Computed values

Li2CrO2 (Immm) by r2SCAN+rVV10 -> formation energy -2.04 eV/atom
Ca2Pt2Al (C2/c) by r2SCAN -> share of sunlight that a flat surface absorbs 42 %, plasmonic quality −ε1/ε2 at 633 nm 0.11, reflectance at 633 nm 55 %, transmittance of daylight through a film 10 nm thick 31 %
cesium sodium vanadium chloride Cs2NaVCl6 (Fm-3m) by r2SCAN+U+rVV10 -> density 3.40 g/cm³, energy above competing phases -35 meV/atom
cesium rubidium lead chloride CsRbPb2Cl6 (P4/mmm) by PBEsol -> calculated band gap 1.83 eV